Task: estimate the PET-OMAD-S (machine-learned potential) result for trigonal ordered In0.75Ga0.25N (P3m1).
Answer: volume of the conventional unit cell (8 atoms) 116.0 Å³

Task: estimate the r²SCAN result for orthorhombic MgRu5Al6 (Immm).
Answer: volume of the conventional unit cell 329.0 Å³ and number of atoms in the cell 24

Task: estimate the GGA-PBE result for rhombohedral aluminum chloride (R-3c).
Answer: volume of the conventional unit cell (hexagonal axes) 508.8 Å³ and number of atoms in the cell 24

Q: What does HSE give for tetragonal Co2RuSi2 (I4/mmm)?
A: The volume of the conventional unit cell is 118.9 Å³ and the number of atoms in the cell is 10.

Q: What does GFN1-xTB (tight binding) give for cubic indium nitride?
A: The volume of the conventional unit cell (8 atoms) is 139.3 Å³.

Q: What does SevenNet-0 (machine-learned potential) give for tetragonal NiAgIr2 (P4mm)?
A: The volume of the conventional unit cell (4 atoms) is 57.20 Å³.

Task: estimate the r2SCAN+rVV10 result for tetragonal LiCeBi2 (P4/nmm).
Answer: volume of the conventional unit cell 219.2 Å³ and number of formula units Z 2

Q: What does r2SCAN+rVV10 give for orthorhombic NaCuCO3 (Ibca)?
A: The volume of the conventional unit cell is 528.5 Å³, the number of atoms in the cell is 48 and the volume per atom is 11.01 Å³.

Q: What does r2SCAN+D4 give for monoclinic ScSbSe3 (P21/m)?
A: The volume of the conventional unit cell (Z = 2) is 265.0 Å³.

Q: What does r²SCAN give for orthorhombic Ti3Pt4Si4 (Immm)?
A: The volume of the conventional unit cell (22 atoms) is 334.2 Å³ and the volume per atom is 15.19 Å³.

Q: What does PET-OMAD-S (machine-learned potential) give for hexagonal Pd3C (P6322)?
A: The volume of the conventional unit cell is 101.8 Å³ and the number of atoms in the cell is 8.

Task: estimate the SCAN+rVV10 result for tetragonal Cu2MgSiTe4 (I-42m).
Answer: volume of the conventional unit cell 434.7 Å³ and number of atoms in the cell 16

Q: What does r2SCAN+rVV10 give for K2TlBi (Fm-3m)?
A: The volume of the conventional unit cell is 566.6 Å³ and the number of atoms in the cell is 16.

Task: estimate the r2SCAN+D3(BJ) result for orthorhombic SrO4Cl2 (Ccce).
Answer: volume of the conventional unit cell (28 atoms) 437.0 Å³ and volume per atom 15.61 Å³

Q: What does r2SCAN+rVV10 give for NH4H2PO4 (P212121)?
A: The volume of the conventional unit cell (48 atoms) is 462.7 Å³.

Q: What does GGA-PBEsol give for rock-salt CaSe (Fm-3m)?
A: The volume of the conventional unit cell is 201.9 Å³ and the number of atoms in the cell is 8.

Task: estimate the r²SCAN result for Li2FeN (P6/mmm).
Answer: volume of the conventional unit cell (4 atoms) 44.08 Å³ and volume per atom 11.02 Å³

Task: estimate the LDA result for cubic Y3Tl (Pm-3m).
Answer: volume of the conventional unit cell (4 atoms) 105.0 Å³ and volume per atom 26.25 Å³

Task: estimate the r²SCAN result for tetragonal Rh3Ir5 (I-4m2).
Answer: volume of the conventional unit cell (Z = 2) 225.3 Å³ and volume per atom 14.08 Å³

Q: What does r²SCAN give for tetragonal LaRhGeO (P4/nmm)?
A: The volume of the conventional unit cell is 148.1 Å³ and the number of formula units Z is 2.

Task: estimate the r²SCAN result for tetragonal Li5PO (P4/mmm).
Answer: volume of the conventional unit cell 76.59 Å³ and number of atoms in the cell 7

Q: What does r2SCAN+SOC give for orthorhombic W2IrCuAl2 (F222)?
A: The volume of the conventional unit cell is 357.8 Å³, the number of formula units Z is 4 and the volume per atom is 14.91 Å³.

Q: What does PET-OMat-S (machine-learned potential) give for monoclinic MgMnSe2 (Cm) (remark: not the ground state)?
A: The volume of the conventional unit cell is 420.7 Å³, the number of atoms in the cell is 16 and the volume per atom is 26.29 Å³.

Q: What does PET-MAD-S 1.6 (machine-learned potential) give for tetragonal Cu2InAlS4 (I-4)?
A: The volume of the conventional unit cell is 316.0 Å³ and the number of formula units Z is 2.

Q: What does GGA-PBEsol give for orthorhombic Ga3AlBP5 (Imm2)?
A: The volume of the conventional unit cell is 366.0 Å³, the number of atoms in the cell is 20 and the volume per atom is 18.30 Å³.

Task: estimate the r²SCAN result for tetragonal Fe4Ni15Sb (P4/mmm).
Answer: volume of the conventional unit cell 224.4 Å³ and number of formula units Z 1

Q: What does PET-OMat-S (machine-learned potential) give for WPt3 (Pm-3n)?
A: The volume of the conventional unit cell is 127.6 Å³ and the number of atoms in the cell is 8.

Task: estimate the optPBE-vdW result for tetragonal CuNiBi2In8 (I4/mmm).
Answer: volume of the conventional unit cell (24 atoms) 658.8 Å³

Task: estimate the LDA result for carbon dioxide-III.
Answer: volume of the conventional unit cell 148.9 Å³ and number of atoms in the cell 12

Task: estimate the HSE result for orthorhombic LaCoPb2Si (Fmm2).
Answer: volume of the conventional unit cell (20 atoms) 451.0 Å³

Q: What does r2SCAN+rVV10 give for Na2MgZrTe4 (P2/m)?
A: The volume of the conventional unit cell is 228.5 Å³ and the number of atoms in the cell is 8.

Q: What does GGA-PBE give for orthorhombic lead dihydride (Pnma)?
A: The volume of the conventional unit cell (12 atoms) is 216.9 Å³ and the volume per atom is 18.07 Å³.